* C2H9N5O7 in P-1: r²SCAN+rVV10 hole mass along an axis tilted 35° from [111] 1.7 m0, hole mass along an axis tilted 24° from [1−1−1] 2.1 m0, hole mass along an axis tilted 21° from [01−1] 27 m0